According to r2SCAN+rVV10, Rb2KAlCl6 [Fm-3m] has a barycentre of the filled part of the Cl 3p band referenced to the valence band edge Ev of -1.33 eV.
According to r2SCAN+U, RbNaPuCl6 [P-31c] has a barycentre of the filled part of the Cl 3p band referenced to the valence band edge Ev of -1.24 eV.
According to r2SCAN+U+rVV10, CsTlFe2Cl6 [C2/c] has a barycentre of the filled part of the Fe 3d band referenced to the valence band edge Ev of -3.71 eV, a Cl 3p electron count per atom (filled states) of 5.6 and a barycentre of the filled part of the Cl 3p band referenced to the valence band edge Ev of -2.65 eV.
According to r2SCAN+rVV10, RaCuCmSe3 [Cmcm] has a barycentre of the filled part of the Se 4p band referenced to the valence band edge Ev of -2.56 eV.
At the r2SCAN+rVV10 level, TlAlThS4 [P21/m] shows a barycentre of the filled part of the Th 5f band referenced to the valence band edge Ev of -1.56 eV, a S 3p electron count per atom (filled states) of 4.6 and a barycentre of the filled part of the S 3p band referenced to the valence band edge Ev of -2.00 eV.
According to r2SCAN+rVV10, NaLaCdTe3 [Cmcm] has a barycentre of the filled part of the Te 5s band referenced to the valence band edge Ev of -10.21 eV, a Te 5p electron count per atom (filled states) of 4.8 and a barycentre of the filled part of the Te 5p band referenced to the valence band edge Ev of -1.59 eV.
According to DFT-r2SCAN, BaPr2MnS5 [I4/mcm] has a barycentre of the filled part of the S 3p band referenced to the valence band edge Ev of -2.40 eV.
According to DFT-r2SCAN, Ni2InSeS2 [Cc] has a barycentre of the filled part of the Se 4p band referenced to the valence band edge Ev of -3.92 eV, a S 3p electron count per atom (filled states) of 4.7 and a barycentre of the filled part of the S 3p band referenced to the valence band edge Ev of -4.55 eV.
According to r2SCAN+rVV10, RbGaTe2 [I4/mcm] has a barycentre of the filled part of the Te 5s band referenced to the valence band edge Ev of -10.27 eV, a Te 5p electron count per atom (filled states) of 4.6 and a barycentre of the filled part of the Te 5p band referenced to the valence band edge Ev of -1.61 eV.
According to r2SCAN+rVV10, RbCuZrTe3 [P2_1/m] has a barycentre of the filled part of the Te 5s band referenced to the valence band edge Ev of -11.28 eV, a Te 5p electron count per atom (filled states) of 4.7 and a barycentre of the filled part of the Te 5p band referenced to the valence band edge Ev of -2.83 eV.
At the r2SCAN+rVV10 level, SrLaAgSe2S [Cmcm] shows a barycentre of the filled part of the Se 4p band referenced to the valence band edge Ev of -1.73 eV, a S 3p electron count per atom (filled states) of 5.0 and a barycentre of the filled part of the S 3p band referenced to the valence band edge Ev of -2.55 eV.
At the r2SCAN+rVV10 level, CsPuH2Cl8 [P-1] shows a barycentre of the filled part of the H 1s band referenced to the valence band edge Ev of -4.72 eV, a Cl 3p electron count per atom (filled states) of 5.3 and a barycentre of the filled part of the Cl 3p band referenced to the valence band edge Ev of -1.33 eV.